Formula & Space group & Theory & Result \\
\hline
HfTiAg & I4mm & PBEsol & density 10.16 g/cm³; mean distance to the nearest neighbour 2.847 Å; lattice constant a 3.070 Å; lattice constant c 11.59 Å; mean distance from the Ti site to its 12 nearest neighbours 2.929 Å \\
Hf$_2$Ru$_3$In$_2$ & I4/mmm & r2SCAN & density 12.04 g/cm³; cohesive energy 5.72 eV/atom; states at Fermi level 0.103 per eV per atom \\